Computed values

Q: What does r2SCAN meta-GGA give for monoclinic BaIrO3 [C2/m]?
A: The TD-DFT optical penetration depth δp at λ = 30.4 nm is 16.2 nm, the TD-DFT optical penetration depth δp at λ = 58.4 nm is 4.8 nm, the TD-DFT reflectivity R at λ = 30.4 nm is 1.87 % and the TD-DFT reflectivity R at λ = 58.4 nm is 16.4 %.

Task: estimate the r2SCAN meta-GGA result for WMgYNaO6 [P21, #4] (for T = 600 K).
Answer: median MFP of heat-carrying phonons 21 nm, median vg of heat-carrying phonons 3.1 km s⁻¹ and median relaxation time of heat-carrying phonons 5.6 ps

Q: What does r2SCAN meta-GGA give for Nb5Hf [Cmmm, #65]?
A: The shear modulus G is 36.5 GPa, the elastic modulus is 101 GPa, the Poisson's ratio (μ) is 0.39, the density is 9.53 g/cm³, the bulk modulus B is 157 GPa and the universal anisotropy is 0.51.

Q: What does r2SCAN meta-GGA give for Zn16Nb [Cmcm, #63]?
A: The average volume per atom is 14.5 Å^3/atom.

Task: estimate the r2SCAN meta-GGA result for Y2Pd5Cu5 [Pmmm].
Answer: Y 4d partial density of states at the Fermi level per eV per Y atom 0.50, Pd 4d partial density of states at the Fermi level per eV per Pd atom 0.18 and Cu 3d partial density of states at the Fermi level per eV per Cu atom 0.092

Q: What does r2SCAN+rVV10 with HSE06 band edges give for Fd-3m Si (110) covered by Cc Cu2GeSe3 (010)?
A: The valence band step from the substrate to the film is 0.288 eV and the conduction band step from the substrate to the film is -0.345 eV.

Q: What does r2SCAN meta-GGA give for Ca4As2N [I4/mmm, #139]?
A: The average volume per atom is 23.3 Å^3/atom.

Task: estimate the r2SCAN meta-GGA result for AuCaSrAs [F-43m, #216].
Answer: average volume per atom 25.7 Å^3/atom

Task: estimate the r2SCAN meta-GGA result for LaPd6Ga4 [P-6m2].
Answer: ρλ along the worst axis 20.0 ×10⁻¹⁶ Ω m²

Q: What does r2SCAN with HSE06 band edges give for interstitial H in Ag2GaAlO4 [P-3m1] (remark: further charges may be stable)?
A: The (+1/-1) level relative to the valence band maximum is 2.30 eV and the (+1/-1) level's depth below the conduction band minimum is 0.12 eV.

Q: What does r2SCAN+U give for VPO4F [P-1, #2]?
A: The principal EFG component Vzz at the P site is 1.70 ×10²¹ V/m², the quadrupole asymmetry parameter for phosphorus is 0.94, the principal EFG component Vzz at the F site is 11.8 ×10²¹ V/m² and the quadrupole asymmetry parameter for fluorine is 0.26.

Task: estimate the r2SCAN meta-GGA result for KMgCoH6 [P312].
Answer: Mg quadrupolar coupling magnitude 14.6 MHz, frequency of the uppermost Mg NQR line 4.37 MHz, principal EFG component Vzz at the Co site 2.19 ×10²¹ V/m², quadrupole asymmetry parameter for cobalt 0.00, Co quadrupolar coupling magnitude 22.2 MHz and frequency of the uppermost Co NQR line 4.76 MHz

Task: estimate the r2SCAN+rVV10 result for C6H10CdN4O8S2 [P21/c, #14].
Answer: theoretical Eg (monolayer) 4.97 eV

Task: estimate the r2SCAN+rVV10 result for C14H13IN2O5 [Cc, #9].
Answer: nitrogen 2p occupation number per atom 3.1, normalized first moment of the occupied N 2p projected density of states about the VBM -5.07 eV, iodine 5p occupation number per atom 4.8 and normalized first moment of the occupied I 5p projected density of states about the VBM -1.75 eV

Task: estimate the HSE06 hybrid DFT result for a N-for-O substitution neighboring a Ge-for-La substitution in A-La2O3 (remark: Ge_La–N_O(+8) may not be converged).
Answer: total magnetic moment in charge state +8 0 μB

Task: estimate the r2SCAN meta-GGA result for InTiHf6 [P4/mmm, #123].
Answer: density of states at the Fermi level with spin-orbit coupling 1.19 per eV per atom